Computed values

r2SCAN gives GaAl2B3P6 (space group P3m1) an orientationally averaged effective hole mass (harmonic average) of 0.369 m_0. PBEsol predicts that Y2InN3 (space group P-3m1) (on the lattice of Sc2InN3) has an orientationally averaged effective hole mass (harmonic average) of 0.392 m_0. WC gives zinc-blende cadmium(II) sulfide (space group No. 216) ((001) in-plane biaxial strain of -1.2%) an orientationally averaged effective hole mass (harmonic average) of 0.265 m_0, a strain energy Es of 1.104 meV/atom and an average in-plane normal stress (+ tensile, − compressive) of -0.591 GPa. In experiments on unstrained CdS (P63mc), the hole mass is 0.8 m_e (300 K). PBE predicts that YIn3N4 (space group C2/m) (remark: doubtful: the gap is so narrow that the bands may be inverted) has an orientationally averaged effective hole mass (harmonic average) of 0.530 m_0.